Computed values

orthorhombic ScPtZn (Pnma, orthorhombic)
functional: r2SCAN+rVV10
unit cell volume: 204.2 Å³
number of formula units Z: 4

cubic In6Al2O (Fm-3m, cubic)
functional: vdW-DF2
volume of the unit cell: 1039 Å³
number of formula units Z: 4

zinc-blende BeTe
functional: r2SCAN+rVV10
conventional cell volume: 179.1 Å³
number of atoms in the cell: 8

VNbO4 (I-4m2)
functional: DFT-r2SCAN
conventional cell volume (12 atoms): 145.9 Å³

tetragonal BaSnTi2O6 (I4mm, tetragonal)
functional: DFT-PBE
cell volume V: 292.4 Å³
number of atoms in the cell: 20

tetragonal CuCd2AlS4 (I-4, tetragonal)
functional: DFT-r2SCAN
remark: doubtful: two programs disagree under PBEsol
unit cell volume: 345.5 Å³
number of atoms in the cell: 16
volume per atom: 21.59 Å³

cubic RbTaF3 (Pm-3m, cubic)
functional: PET-OMat-S (machine-learned potential)
unit cell volume: 87.23 Å³
number of formula units Z: 1

orthorhombic La2SiO4Te (Pbcm, orthorhombic)
functional: DFT-r2SCAN
unit cell volume (Z = 4): 540.2 Å³

In3Ag5O4 (C2/m)
functional: DFT-PBEsol
conventional cell volume (24 atoms): 443.1 Å³

Cu3AsSe4 (Fmm2)
functional: MACE-MPA-0 (machine-learned potential)
conventional cell volume: 711.7 Å³
number of atoms in the cell: 32
volume per atom: 22.24 Å³

monoclinic Ag3AuSn2Ti2Te8 (C2, monoclinic)
functional: DFT-PBEsol
unit cell volume: 1029 Å³
number of formula units Z: 2

monoclinic LaBi2As (C2/m, monoclinic)
functional: DFT-r2SCAN
conventional cell volume: 228.2 Å³
number of atoms in the cell: 8

rhombohedral RbBe2BO3F2 (R32, rhombohedral)
functional: DFT-r2SCAN
cell volume V (hexagonal axes, Z = 3): 337.4 Å³

rhombohedral Ti3HfCN3 (R3m, rhombohedral)
functional: DFT-PBEsol
unit cell volume (hexagonal axes, 24 atoms): 240.2 Å³
volume per atom: 10.01 Å³

Sr2Zn3 (Immm)
functional: DFT-r2SCAN
unit cell volume: 577.0 Å³
number of formula units Z: 4

AgAsO3 (C2/m)
functional: BEEF-vdW
volume of the conventional unit cell: 260.1 Å³
number of formula units Z: 4

PbGaAlS4 (P4/nbm)
functional: MACE-MPA-0 (machine-learned potential)
unit cell volume: 336.4 Å³
number of formula units Z: 2

Mg2Zn2S3Se (P3m1)
functional: DFT-PBE
cell volume (8 atoms): 184.4 Å³

orthorhombic RbZnMoF6 (Imma, orthorhombic)
functional: r2SCAN+U
volume of the unit cell (36 atoms): 599.8 Å³
volume per atom: 16.66 Å³

trigonal InGa3TeSe3 (P3m1, trigonal)
functional: PBE+D3(BJ)
conventional cell volume (8 atoms): 215.5 Å³

LuAlO3 (P63/mmc)
functional: MACE-MPA-0 (machine-learned potential)
unit-cell volume: 113.7 Å³
number of formula units Z: 2

tetragonal Tl2SCl4IBr (I4mm, tetragonal)
functional: DFT-HSE06
unit cell volume: 545.2 Å³
number of atoms in the cell: 18

tetragonal ZrTiNi4Al2 (P4/mmm, tetragonal)
functional: DFT-r2SCAN
cell volume V (8 atoms): 106.3 Å³

Na3Ag3Sb2 (R-3m)
functional: MS2
unit-cell volume (hexagonal axes): 601.3 Å³
number of atoms in the cell: 24

MgZrCo4 (F-43m)
functional: EAM (force field)
cell volume V (Z = 4): 337.9 Å³

GaTeI (Pbca)
functional: DFT-r2SCAN
unit cell volume (24 atoms): 896.2 Å³

rhombohedral Hf4SbN4Br2 (R-3m, rhombohedral)
functional: r2SCAN+rVV10
cell volume V (hexagonal axes, Z = 3): 573.2 Å³

karrooite (MgTi2O5) (Cmcm, orthorhombic)
functional: PET-OMAD-S (machine-learned potential)
unit cell volume: 361.5 Å³
number of atoms in the cell: 32
volume per atom: 11.30 Å³

CdI2-type HfS2
functional: r2SCAN+rVV10
unit cell volume: 66.73 Å³
number of formula units Z: 1
volume per atom: 22.24 Å³

orthorhombic Be2PN3 (Cmc2_1, orthorhombic)
functional: DFT-HSE06
unit-cell volume (Z = 4): 185.5 Å³

Ti2AlC (R3m)
functional: DFT-r2SCAN
unit cell volume (hexagonal axes): 166.3 Å³
number of atoms in the cell: 12

orthorhombic Ta4CoNi (Cmme, orthorhombic)
functional: DFT-r2SCAN
unit cell volume: 369.9 Å³
number of atoms in the cell: 24